First-principles data

NiAs-type barium oxide (BaO) (P63/mmc) by r2SCAN meta-GGA => vibrational entropy (50 K) 8.0 J/(mol K), vibrational entropy (100 K) 24.0 J/(mol K), vibrational entropy (200 K) 50.0 J/(mol K), vibrational entropy (298 K) 67.8 J/(mol K), vibrational entropy (600 K) 101.4 J/(mol K), vibrational entropy (1000 K) 126.6 J/(mol K) [experiment: BaO (Fm-3m): standard entropy 72.07 J/(mol K) (298 K)]
TaNbCrRu (P4mm) by r2SCAN meta-GGA => energy above hull 38 meV/atom, cohesive energy 6.27 eV/atom, states at Fermi level 0.30 per eV per atom, unenhanced Sommerfeld coefficient 2.84 mJ/(mol K²), density 11.69 g/cm³, formation energy with spin-orbit coupling -0.228 eV/atom
HfRhIrSn (F-43m) by r2SCAN meta-GGA => energy above hull 120 meV/atom, cohesive energy 6.25 eV/atom, states at Fermi level 0.44 per eV per atom, unenhanced Sommerfeld coefficient 4.12 mJ/(mol K²), density 14.47 g/cm³, formation energy with spin-orbit coupling -0.700 eV/atom
Bi4MgTe7 (P-3m1) by r²SCAN+rVV10 => vibrational entropy (50 K) 121 J/(mol K), vibrational entropy (100 K) 275 J/(mol K), vibrational entropy (200 K) 466 J/(mol K), vibrational entropy (298 K) 582 J/(mol K), vibrational entropy (600 K) 788 J/(mol K), vibrational entropy (1000 K) 941 J/(mol K)
Y6GaSe5 (C2/m) by r2SCAN meta-GGA => energy above hull 0.0 meV/atom, cohesive energy 5.22 eV/atom, states at Fermi level 0.36 per eV per atom, unenhanced Sommerfeld coefficient 10.1 mJ/(mol K²), density 5.65 g/cm³
NbMo5 (Cmmm) by r2SCAN meta-GGA => energy above hull 0.0 meV/atom, cohesive energy 5.83 eV/atom, states at Fermi level 0.49 per eV per atom, unenhanced Sommerfeld coefficient 6.84 mJ/(mol K²), density 9.92 g/cm³
IrPtCo6Si4 (Pm), -1% biaxial strain in the (001) plane by PBEsol+DMFT => electronic heat capacity coefficient γ 46.90 mJ/(mol K²)
PrFeSi (P4/nmm) by r2SCAN meta-GGA => energy above hull 70 meV/atom, states at Fermi level 0.68 per eV per atom, unenhanced Sommerfeld coefficient 4.83 mJ/(mol K²), density 6.20 g/cm³, net moment without 4f moments 0.00 μB per formula unit
Nb2NiSe4 (C2/m) by r2SCAN meta-GGA => energy above hull 67 meV/atom, cohesive energy 4.77 eV/atom, states at Fermi level 0.47 per eV per atom, unenhanced Sommerfeld coefficient 7.77 mJ/(mol K²), density 6.90 g/cm³
ZrRuRhSn (F-43m) by r2SCAN meta-GGA => energy above hull 62 meV/atom, cohesive energy 5.86 eV/atom, states at Fermi level 0.38 per eV per atom, unenhanced Sommerfeld coefficient 3.56 mJ/(mol K²), density 10.14 g/cm³, formation energy with spin-orbit coupling -0.683 eV/atom
FeRhIr3B3 (Pmmm) by r2SCAN meta-GGA => energy above hull 20 meV/atom, cohesive energy 6.53 eV/atom, states at Fermi level 0.33 per eV per atom, unenhanced Sommerfeld coefficient 6.32 mJ/(mol K²), density 14.07 g/cm³, formation energy with spin-orbit coupling -0.257 eV/atom
AgAl6 (R-3m) by r2SCAN meta-GGA => energy above hull 8 meV/atom, cohesive energy 3.49 eV/atom, states at Fermi level 0.31 per eV per atom, unenhanced Sommerfeld coefficient 5.18 mJ/(mol K²), density 3.97 g/cm³
Mg3TiIr2 (Fd-3m) by r2SCAN meta-GGA => energy above hull 0.0 meV/atom, cohesive energy 4.60 eV/atom, states at Fermi level 0.40 per eV per atom, unenhanced Sommerfeld coefficient 5.70 mJ/(mol K²), density 7.99 g/cm³, formation energy with spin-orbit coupling -0.577 eV/atom
Ca3YIn12 (P4/mmm) by r2SCAN meta-GGA => energy above hull 25 meV/atom, cohesive energy 2.89 eV/atom, states at Fermi level 0.41 per eV per atom, unenhanced Sommerfeld coefficient 15.5 mJ/(mol K²), density 6.50 g/cm³
Sr2Pd3Sb2As (Immm) by r2SCAN meta-GGA => energy above hull 1 meV/atom, cohesive energy 3.90 eV/atom, states at Fermi level 0.29 per eV per atom, unenhanced Sommerfeld coefficient 5.52 mJ/(mol K²), density 7.13 g/cm³, formation energy with spin-orbit coupling -0.917 eV/atom
La3Ga4Ge4 (Immm) by r2SCAN meta-GGA => energy above hull 111 meV/atom, cohesive energy 4.11 eV/atom, states at Fermi level 0.44 per eV per atom, unenhanced Sommerfeld coefficient 11.3 mJ/(mol K²), density 6.58 g/cm³
La2ZrRh4Ge3 (P-4m2) by r2SCAN meta-GGA => energy above hull 9 meV/atom, cohesive energy 5.66 eV/atom, states at Fermi level 0.44 per eV per atom, unenhanced Sommerfeld coefficient 10.3 mJ/(mol K²), density 8.60 g/cm³
Co2NiAl (Fm-3m), uniaxial [111] strain of +1.6%, laterally clamped by PBEsol+DMFT => electronic heat capacity coefficient γ 54.12 mJ/(mol K²)
CaPdGaGe2 (I-4m2) by r2SCAN meta-GGA => energy above hull 54 meV/atom, cohesive energy 3.90 eV/atom, states at Fermi level 0.26 per eV per atom, unenhanced Sommerfeld coefficient 3.05 mJ/(mol K²), density 6.32 g/cm³
Ag3MnS4 (I-42m) by r2SCAN meta-GGA => vibrational entropy (50 K) 70.4 J/(mol K), vibrational entropy (100 K) 141.6 J/(mol K), vibrational entropy (200 K) 246.4 J/(mol K), vibrational entropy (298 K) 317.6 J/(mol K), vibrational entropy (600 K) 452.0 J/(mol K), vibrational entropy (1000 K) 552.0 J/(mol K)
Gd2SbI2 (P-3m1) by r²SCAN+rVV10 => energy above hull 0.0 meV/atom, cohesive energy 4.34 eV/atom, states at Fermi level 0.35 per eV per atom, unenhanced Sommerfeld coefficient 4.10 mJ/(mol K²), density 6.52 g/cm³, formation energy with spin-orbit coupling -1.472 eV/atom
Sc6IrO12 (R-3) by r²SCAN, quasi-harmonic to first order, at constant pressure, with the electrons' part, if any => heat capacity at constant pressure at 300 K by r2SCAN 363 J/(mol K)
1T-PdSe2 (P-3m1), at 5 GPa by PBEsol+DMFT => electronic heat capacity coefficient γ 3.138 mJ/(mol K²)
ScRu2CP (Cmcm) by PBEsol+DMFT => electronic heat capacity coefficient γ 4.450 mJ/(mol K²)